## BaPbTi2O6 (Pmm2)
PBEsol results
cell volume V: 126.6 Å³
number of atoms in the cell: 10
volume per atom: 12.66 Å³

## Ni₅Cu₇ (Cmmm)
HSE12s results
remark: doubtful
conventional cell volume (24 atoms): 295.4 Å³
volume per atom: 12.31 Å³

## Pd₁₆B₃ (C2/c)
LDA results
unit cell volume (76 atoms): 1002 Å³

## RbTaBr6 (F-43m)
r²SCAN+rVV10 results
cell volume: 1132 Å³
number of atoms in the cell: 32

## KAgAlF6 (C2)
LDA results
cell volume V (Z = 2): 265.6 Å³

## BeI₂ (Fdd2)
r2SCAN results
volume of the conventional unit cell (72 atoms): 2722 Å³

## Ti2SSeTe2 (P3m1)
r²SCAN+rVV10 results
unit cell volume (6 atoms): 145.6 Å³
volume per atom: 24.26 Å³

## BeCdSe₂ (Pmc2₁)
r2SCAN results
unit cell volume: 179.2 Å³
number of formula units Z: 2

## Cu₂InGaO₄ (P6̄m2)
r²SCAN+D3(BJ) results
cell volume V: 194.2 Å³
number of formula units Z: 2

## KTiSe₂ (R3m)
PET-OMat-S (machine-learned potential) results
volume of the unit cell (hexagonal axes, 12 atoms): 294.5 Å³

## Rh₄CoNiAl₆ (C2/m)
r2SCAN results
unit cell volume: 305.0 Å³
number of atoms in the cell: 24

## ZrFe₅B₂ (Immm)
PET-OMat-S (machine-learned potential) results
cell volume V: 176.9 Å³
number of atoms in the cell: 16